Calculated properties

According to MACE-MPA-0 (machine-learned potential), Mg2SbBr (R-3m, No. 166) has a unit-cell volume (hexagonal axes) of 319.4 Å³ and a number of atoms in the cell of 12.

According to DFT (PBE), VTiSi2 (Pmmm, No. 47) has a unit-cell volume (Z = 1) of 55.19 Å³.